crystal & symmetry & method & result \\
\hline
full-Heusler Ba$_2$AuSb & - & PBEsol & unit cell volume 534.9 Å³; number of atoms in the cell 16 \\
Zr3AgGa3 & C2/m & r2SCAN & unit-cell volume (Z = 4) 529.5 Å³; volume per atom 18.91 Å³ \\
trigonal Na$_2$TeI$_6$ & No. 162 & r²SCAN+rVV10 & volume of the unit cell 351.9 Å³; number of atoms in the cell 9 \\
Co2Ti3Ge4 & C2/m & PET-OMat-S (machine-learned potential) & volume of the conventional unit cell 267.6 Å³; number of formula units Z 2 \\
cubic VIrPb & No. 216 & r2SCAN & cell volume 233.8 Å³; number of formula units Z 4 \\
NaBaTiNbO6 & F-43m & MACE-MPA-0+D3(BJ) (machine-learned potential) & unit cell volume (40 atoms) 511.2 Å³ \\
tetragonal CaZnBiF & No. 129 & LDA & cell volume V (8 atoms) 157.0 Å³; volume per atom 19.63 Å³ \\
trigonal ScGe$_2$SbTe$_5$ & No. 156 & rev-vdW-DF2 & cell volume V (Z = 1) 262.4 Å³ \\